Calculated properties

At the r2SCAN+U level, SrMgFe2Ti2(PO4)6 (R3) shows a unit cell volume (hexagonal axes) of 1373 Å³, a number of atoms in the cell of 108 and a volume per atom of 12.71 Å³. According to DFT (LDA), ordered LiTa0.5Nb0.5O3 (C2) has a unit cell volume (20 atoms) of 228.1 Å³. According to DFT (PBE), cubic perovskite PbSnO3 (Pm-3m) has a cell volume of 70.16 Å³ and a number of atoms in the cell of 5. At the DFT (PBEsol) level, ZrCoSi (Pnma) shows a conventional cell volume (Z = 4) of 172.5 Å³ and a volume per atom of 14.37 Å³. At the rVV10 level, MoSSe (P3m1) shows a unit cell volume of 59.07 Å³, a number of atoms in the cell of 3 and a volume per atom of 19.69 Å³. According to DFT (r2SCAN), PbB2O2F4 (P1) has a conventional cell volume (9 atoms) of 110.2 Å³. According to r2SCAN+U, MnPaNpO6 (P21/c) has a cell volume V (Z = 4) of 506.5 Å³ and a volume per atom of 14.07 Å³. At the DFT (r2SCAN) level, TiNbAu8 (P4/m) shows a cell volume of 172.5 Å³ and a number of atoms in the cell of 10.